Simulation summary

rigid-ion Morse (force field) predicts that alpha-quartz SiO2 (P3121) has a conventional cell volume (9 atoms) of 114.1 Å³.
SevenNet-l3i5 (machine-learned potential) gives SiTe2 (I-42d) a conventional cell volume of 430.5 Å³, a number of atoms in the cell of 12 and a volume per atom of 35.87 Å³.